First-principles data

According to r2SCAN+U+rVV10, CsPb2MnCl8 [P-1, triclinic] has an E_form of -1.50 eV per atom.

At the r2SCAN level, Ca3Ga2Sn4 [C2/m] shows a N(EF) with SOC of 0.37 per eV per atom.